Simulation summary

| Crystal | Symmetry | System | Theory | Remark | Result | experimental value |
|---|---|---|---|---|---|---|
| In₄N₂PAs | Pm | strained +2.25% in shear between [010] and [001] | MS-PBEl | - | electronic DOS in a window of about ±0.2 eV centered on the Fermi energy 0.137 states/eV per atom | - |
| Ag₂Ca | Imma | (010) plane strained biaxially by +3% | DFT (PBEsol) | - | electronic DOS in a window of about ±0.2 eV centered on the Fermi energy 0.363 states/eV per atom; strain energy 14.43 meV/atom; mean in-plane stress σ∥ (positive = tensile) 3.374 GPa | - |
| 9R Li (0001) | R3̄m | 22.3 Å thick film | DFT (r2SCAN) | - | electronic DOS in a window of about ±0.2 eV centered on the Fermi energy 0.476 states/eV per atom | - |
| Ag | Fm-3m | - | WC | - | electronic DOS in a window of about ±0.2 eV centered on the Fermi energy 0.258 states/eV per atom; avg. Fermi velocity vF 14.50 10⁵ m/s; directionally averaged bare plasma frequency 9.276 eV; ρ × λ (directional average) 8.418 10⁻¹⁶ Ω m² | plasma energy 9 eV (approximate, Drude plasma energy) |
| ordered AlP₀.₂As₀.₈ | R3̄m | +2.4% uniaxial strain parallel to [0001] | MVS | - | electronic DOS in a window of about ±0.2 eV centered on the Fermi energy 0.249 states/eV per atom | - |
| RhPt2Cu4Ni | I4/mmm | - | MN15-L | - | electronic DOS in a window of about ±0.2 eV centered on the Fermi energy 1.226 states/eV per atom | - |
| YAu4Li2 | I4/mmm | on the lattice of YAu4Ag2 | DFT (r2SCAN) | - | electronic DOS in a window of about ±0.2 eV centered on the Fermi energy 0.440 states/eV per atom | - |
| PbGe₃ | I4̄2d | - | TM | - | electronic DOS in a window of about ±0.2 eV centered on the Fermi energy 0.074 states/eV per atom | - |
| Nb2CrRu | P4/mmm | (110) surface, 4.4 Å film | mBEEF | - | electronic DOS in a window of about ±0.2 eV centered on the Fermi energy 0.982 states/eV per atom; spin polarization ratio near the Fermi energy -29.71 %; highest spin moment of any atom 2.631 μB | - |
| Cu₃Pd₅ | P4/mmm | - | rev-vdW-DF2 | - | electronic DOS in a window of about ±0.2 eV centered on the Fermi energy 1.132 states/eV per atom | - |
| AlGa₃BSb₅ | R3m | - | DFT (LDA) | - | electronic DOS in a window of about ±0.2 eV centered on the Fermi energy 0.030 states/eV per atom | - |
| B19 AuTi | Pmma | (001) biaxial strain, ε∥ = +1.5%, ε⊥ = 0 | r2SCAN+SOC | doubtful: the average over energy may be far from the value at the Fermi level itself, and can even change the other way | electronic DOS in a window of about ±0.2 eV centered on the Fermi energy 0.751 states/eV per atom | - |
| Al₃InN₃Sb | P3m1 | - | DFT (PBEsol) | - | electronic DOS in a window of about ±0.2 eV centered on the Fermi energy 0.192 states/eV per atom | - |
| Cu₈Zr | I4/mmm | lattice fixed to that of ZrPt₈ | DFT (r2SCAN) | - | electronic DOS in a window of about ±0.2 eV centered on the Fermi energy 0.663 states/eV per atom | - |
| ZnZr₄Hf | P4/mmm | - | rMGGAC | - | electronic DOS in a window of about ±0.2 eV centered on the Fermi energy 1.128 states/eV per atom | - |
| SnPdSe₂ | - | (112̄0) surface slab, film thickness ~8 Å, plane indexed on the ordered lattice, Pb replacing the outermost Sn atoms | hybrid DFT (HSE06) | - | electronic DOS in a window of about ±0.2 eV centered on the Fermi energy 0.415 states/eV per atom | - |
| TaNb₃AsBi₃ | Pmm2 | -1.2% uniaxial strain parallel to [010] | DFT (PBEsol) | - | electronic DOS in a window of about ±0.2 eV centered on the Fermi energy 0.276 states/eV per atom; strain energy 0.912 meV/atom; uniaxial stress (tension positive) -1.173 GPa | - |
| Ni₃C (112̄0) | P6₃22 | 11.3 Å thick film | hybrid DFT (HSE06) | - | electronic DOS in a window of about ±0.2 eV centered on the Fermi energy 0.380 states/eV per atom | - |
| Cu₃Li | Pmm2 | lattice fixed to that of PdCu₃ | AM05 | - | electronic DOS in a window of about ±0.2 eV centered on the Fermi energy 0.313 states/eV per atom | - |
| ordered YHg₀.₇₅Zn₀.₂₅ | P4/mmm | at 8 GPa | HISS | - | electronic DOS in a window of about ±0.2 eV centered on the Fermi energy 0.504 states/eV per atom | - |
| Ni₄PtPd₂Co | P4/mmm | - | DFT (PBEsol) | - | electronic DOS in a window of about ±0.2 eV centered on the Fermi energy 1.437 states/eV per atom; spin polarization ratio near the Fermi energy -69.73 %; highest spin moment of any atom 1.911 μB; atomic orbital magnetic moment (most magnetic element) 0.093 μB; polycrystalline shear modulus in the Voigt-Reuss-Hill approximation 95.32 GPa; Hill Young's modulus EH 250.7 GPa | - |
| Pt4CuAl3 | P4/mmm | - | HSE12s | - | electronic DOS in a window of about ±0.2 eV centered on the Fermi energy 0.199 states/eV per atom | - |
| Ni₃Sc₅ | P4/mmm | - | hybrid DFT (HSE06) | - | electronic DOS in a window of about ±0.2 eV centered on the Fermi energy 0.648 states/eV per atom | - |
| ordered TaZr₀.₅Ti₀.₅N₂ | P3m1 | - | hybrid DFT (HSE06) | - | electronic DOS in a window of about ±0.2 eV centered on the Fermi energy 0.255 states/eV per atom | - |
| In6Al2O | Fm-3m | on the lattice of Sc6Al2O | DFT (PBEsol) | doubtful | electronic DOS in a window of about ±0.2 eV centered on the Fermi energy 0.415 states/eV per atom | - |
| ordered Sn₀.₂₅Ge₀.₇₅Te | P3m1 | - | rVV10 | - | electronic DOS in a window of about ±0.2 eV centered on the Fermi energy 0.101 states/eV per atom | - |
| AgLaPt | P4/nmm | - | hybrid DFT (HSE06) | - | electronic DOS in a window of about ±0.2 eV centered on the Fermi energy 0.369 states/eV per atom | - |
| Ti₂Hf₂C | P3̄m1 | - | WC | - | electronic DOS in a window of about ±0.2 eV centered on the Fermi energy 0.753 states/eV per atom | - |
| ScNbMoGa | P4mm | -0.5% biaxial strain in the (110) plane | HISS | - | electronic DOS in a window of about ±0.2 eV centered on the Fermi energy 0.446 states/eV per atom; avg. Fermi velocity vF 4.490 10⁵ m/s; strain energy 0.304 meV/atom; mean in-plane stress σ∥ (positive = tensile) -0.696 GPa | - |
| Ru4Al3Sn | Pmmm | - | DFT (PBEsol) | - | electronic DOS in a window of about ±0.2 eV centered on the Fermi energy 0.732 states/eV per atom; polycrystalline shear modulus in the Voigt-Reuss-Hill approximation 109.0 GPa; Hill Young's modulus EH 280.0 GPa; polycrystalline Poisson's ratio ν (Hill average) 0.284; longitudinal wave velocity of the polycrystalline aggregate 6.347 km s⁻¹; transverse acoustic velocity vT in polycrystalline form 3.486 km s⁻¹ | - |
| SnLa₃O | Pm3̄m | - | AM05 | - | electronic DOS in a window of about ±0.2 eV centered on the Fermi energy 0.949 states/eV per atom; polycrystalline shear modulus in the Voigt-Reuss-Hill approximation 39.21 GPa; Hill Young's modulus EH 100.3 GPa; elastic constant C11 135.4 GPa; elastic constant C12 46.22 GPa; elastic constant C44 35.99 GPa | - |
| PdGdGe | P6̄2m | - | DFT (r2SCAN) | - | electronic DOS in a window of about ±0.2 eV centered on the Fermi energy 0.292 states/eV per atom; spin polarization ratio near the Fermi energy 5.55 %; polycrystalline shear modulus in the Voigt-Reuss-Hill approximation 48.06 GPa; Hill Young's modulus EH 125.6 GPa; elastic constant C11 165.6 GPa; elastic constant C12 69.46 GPa | - |